Simulation summary

V<sub>6</sub>PtSn in Pm-3 | DFT-r2SCAN | R(450 nm) 60 % | R(550 nm) 63 % | R(633 nm) 63 % | R(650 nm) 63 %
ScAgIn<sub>2</sub> in P4/mmm | DFT-r2SCAN | R(450 nm) 50 % | R(550 nm) 57 % | R(633 nm) 57 % | R(650 nm) 57 %
SrCa<sub>2</sub>Pt<sub>2</sub> in P4/mbm | DFT-r2SCAN | R(450 nm) 47 % | R(550 nm) 50 % | R(633 nm) 50 % | R(650 nm) 49 %
V<sub>3</sub>Ru in Cmcm | DFT-r2SCAN | R(450 nm) 58 % | R(550 nm) 61 % | R(633 nm) 64 % | R(650 nm) 64 %
Ta2V3Mn in P63/mmc | DFT-r2SCAN | R(450 nm) 61 % | R(550 nm) 61 % | R(633 nm) 61 % | R(650 nm) 61 %
Mg4In15Sn in P4/mmm | DFT-r2SCAN | R(450 nm) 90 % | R(550 nm) 90 % | R(633 nm) 91 % | R(650 nm) 91 %
LaRh3 in P63/mmc | DFT-r2SCAN | R(450 nm) 57 % | R(550 nm) 63 % | R(633 nm) 67 % | R(650 nm) 67 %
AgAu3In in P21/m | DFT-r2SCAN | R(450 nm) 63 % | R(550 nm) 76 % | R(633 nm) 82 % | R(650 nm) 83 %
Y3Mg3CuGe2 in P-62m | DFT-r2SCAN | R(450 nm) 54 % | R(550 nm) 55 % | R(633 nm) 55 % | R(650 nm) 55 %
In5Sb in Cmmm | DFT-r2SCAN | R(450 nm) 85 % | R(550 nm) 86 % | R(633 nm) 85 % | R(650 nm) 85 %
ZrRuPt<sub>2</sub> in P4/mmm | DFT-r2SCAN | R(450 nm) 57 % | R(550 nm) 56 % | R(633 nm) 49 % | R(650 nm) 48 %
CuAsO3 in R-3 | DFT-r2SCAN | R(450 nm) 18 % | R(550 nm) 22 % | R(633 nm) 19 % | R(650 nm) 19 %
ScMo in Imma | DFT-r2SCAN | R(450 nm) 56 % | R(550 nm) 52 % | R(633 nm) 52 % | R(650 nm) 52 %
Ho<sub>4</sub>NiB<sub>14</sub> in P4/mnc | DFT-r2SCAN | R(450 nm) 35 % | R(550 nm) 46 % | R(633 nm) 47 % | R(650 nm) 48 %
Heusler Co<sub>2</sub>TiGe | DFT-r2SCAN | R(450 nm) 59 % | R(550 nm) 54 % | R(633 nm) 47 % | R(650 nm) 46 %
Ca<sub>3</sub>Y<sub>2</sub>Mg<sub>4</sub> in P-3m1 | DFT-r2SCAN | R(450 nm) 48 % | R(550 nm) 54 % | R(633 nm) 56 % | R(650 nm) 56 %